NbSb4 [C2/c, no. 15]; PET-OMat-S (machine-learned potential); unit cell volume (Z = 4): 571.7 Å³
Ga2SeS [P-3m1]; PBE+D3(BJ); unit cell volume (8 atoms): 183.7 Å³; volume per atom: 22.96 Å³
Pb2CGe [Fmm2, no. 42]; SevenNet-0 (machine-learned potential); unit cell volume (Z = 4): 462.7 Å³
CaRh6As4 [P-6m2, no. 187]; GGA-PBE; unit cell volume: 174.3 Å³; number of formula units Z: 1; volume per atom: 15.85 Å³
CoGaNbS4 [P2/m, no. 10]; r2SCAN+rVV10; unit cell volume: 480.2 Å³; number of formula units Z: 4; volume per atom: 17.15 Å³
ZnHgAsBr [P3m1]; SevenNet-l3i5 (machine-learned potential); unit cell volume: 115.6 Å³; number of formula units Z: 1
NbSTe [R3m, no. 160]; DFT-LDA; unit cell volume (hexagonal axes, Z = 3): 195.0 Å³
cubic BaTiO3 [Pm-3m, no. 221]; rVV10; unit cell volume: 65.65 Å³; number of formula units Z: 1; volume per atom: 13.13 Å³
Pd3Se2 [R32, no. 155]; r2SCAN meta-GGA; unit cell volume (hexagonal axes, 15 atoms): 283.5 Å³
KN3 [R-3m]; GGA-PBEsol; unit cell volume (hexagonal axes, Z = 3): 241.8 Å³
orthorhombic LaInO3 [Pnma, no. 62]; r2SCAN meta-GGA; unit cell volume (Z = 4): 282.1 Å³
BeO [F-43m, no. 216]; WC; unit cell volume (Z = 4): 55.07 Å³